First-principles data

When the (0 1 0) surface of alpha-yttrium disilicate (terminated by O (out of 3 O) over O, 2 O (out of 3 O) and Si) is calculated with r²SCAN, the calculated surface bandgap Eg is 4.64 eV.
When the (2 1 0) surface of antiperovskite SnCa3O (space group Pm-3m, no. 221) (terminated by half a plane of CaSn over Ca2O) is calculated with r²SCAN, the calculated surface bandgap Eg is 0.00 eV.
We ran r2SCAN+rVV10 on the (1 0 -1) surface of AlCs3As2 (space group P2_1/c, no. 14) (terminated by Cs over Cs and 2 Cs) and found that its calculated surface bandgap Eg is 0.91 eV.
When the (1 1 0) surface of thulium nitride (TmN) (space group Fm-3m, no. 225) (terminated by TmN over TmN) is calculated with r²SCAN (remark: 4f levels left out), the calculated surface bandgap Eg is 0.18 eV.
When the (1 1 1) surface of Gd2BaO4 (space group Fd-3m, no. 227) (terminated by half a plane of Gd over Ba) is calculated with r²SCAN, the calculated surface bandgap Eg is 0.99 eV.
We ran r2SCAN+rVV10 on the (1 0 0) surface of NpCs3O2Cl4 (space group C2/c, no. 15) (terminated by half a plane of Cs over Cl) and found that its calculated surface bandgap Eg is 1.64 eV.
We ran r²SCAN on the (2 0 -1) surface of N3H12Ga2P3O12 (space group C2/c, no. 15) (terminated by O over O, O and 3 H) and found that its calculated surface bandgap Eg is 4.53 eV.
We ran r2SCAN+U on the (101) surface of MgFeCrO4 (space group Imma) (ending in half a plane of Fe over Mg) and found that its calculated surface bandgap Eg is 0.66 eV.